{"compound": "Bi4O4TeS", "space_group": "P2/m, monoclinic", "method": "DFT-HSE06", "cell volume V [Å³]": 190.7, "number of atoms in the cell": 10}
{"compound": "CaPdSi3", "space_group": "Cmmm, orthorhombic", "method": "DFT-PBEsol", "unit cell volume [Å³]": 359.0, "number of atoms in the cell": 20}